Calculated properties

crystal, symmetry, method, remark, result
Li8RhO6, P63cm, PBE, -, unit cell volume (Z = 2) 293.1 Å³
Sc2GeTe, R-3m, PET-OMat-S (machine-learned potential), -, "unit-cell volume (hexagonal axes, 12 atoms) 282.0 Å³"
Ba2SrPbHf4O12, I4/mmm, PBE, -, cell volume V (Z = 2) 581.2 Å³
rock-salt NbC, -, PET-MAD-S 1.6 (machine-learned potential), -, unit cell volume 91.13 Å³; number of atoms in the cell 8; volume per atom 11.39 Å³
TaSn3Te4S2Se2, Pm, r2SCAN+rVV10, -, unit cell volume (Z = 1) 342.9 Å³
In3GaAs4, Pmm2, r2SCAN+rVV10, -, volume of the conventional unit cell 213.5 Å³; number of formula units Z 1
K3TlP2O7, C2221, r2SCAN, -, unit-cell volume 878.8 Å³; number of atoms in the cell 52
CaZnCdSeO6, R3, MACE-MPA-0 (machine-learned potential), "doubtful: the cells may differ in a second way, such as a distortion that only some of them made, so their differences needn't come from the stated change", unit cell volume (hexagonal axes) 361.3 Å³; number of formula units Z 3
Ag3AsSe3, R3c, PBEsol, -, volume of the unit cell (hexagonal axes) 934.1 Å³; number of formula units Z 6
SrZnSi, P63/mmc, r2SCAN, -, unit cell volume (6 atoms) 143.0 Å³
LiScPt, F-43m, r2SCAN, -, unit cell volume (12 atoms) 235.8 Å³
CaMgAu2, C2/m, r2SCAN, -, cell volume V 176.1 Å³; number of atoms in the cell 8; volume per atom 22.01 Å³
Y3SnN2, P63/mmc, r2SCAN, -, unit-cell volume (Z = 2) 223.9 Å³
Ga2SeS, P63mc, BLYP+D3(BJ), -, volume of the conventional unit cell 184.0 Å³; number of formula units Z 2; volume per atom 23.00 Å³
LiAgAt2, P3m1, HSE06, -, volume of the conventional unit cell (4 atoms) 151.5 Å³
RhPd4Pt3, R-3m, PBE, -, "unit cell volume (hexagonal axes, 24 atoms) 365.3 Å³; volume per atom 15.22 Å³"
ZrPo, P63/mmc, PET-MAD-S 1.6 (machine-learned potential), -, cell volume V (4 atoms) 106.6 Å³
In2AlAs3, Imm2, PET-MAD-S 1.6 (machine-learned potential), -, cell volume (12 atoms) 317.0 Å³
wurtzite AlAs, P63mc, GFN1-xTB (tight binding), -, volume of the conventional unit cell (4 atoms) 86.74 Å³
TaZrCN, Pmm2, r2SCAN+D3(BJ)-ATM+SOC, -, conventional cell volume (8 atoms) 91.92 Å³
Dy5Pd2Cd, I4/mcm, r2SCAN, -, unit-cell volume (Z = 4) 813.8 Å³
cubic TiC, -, PET-OMat-S (machine-learned potential), -, cell volume 81.60 Å³; number of formula units Z 4; volume per atom 10.20 Å³
Ge2STe, R3m, LDA, -, unit cell volume (hexagonal axes) 271.4 Å³; number of atoms in the cell 12; volume per atom 22.62 Å³
AcAsS, P21/m, r2SCAN+D4, -, unit cell volume (Z = 4) 313.7 Å³